Calculated properties

formula & space group & case & method & acceptor energy level E$_{A}$ measured from the top of the valence band [eV] & energy separation between the deepest defect level and the nearest band edge [eV] \\
\hline
AlSi$_{38}$BC$_{38}$N$_{2}$ & Pm, monoclinic & scandium substituting for silicon & r2SCAN, against HSE06's band edges & 0.76 & 0.76 \\
ilmenite TiSnO$_{3}$ & - & aluminum substituting for titanium & a hydrogen-like model (on r2SCAN+rVV10's band mass) & 0.01 & 0.01 \\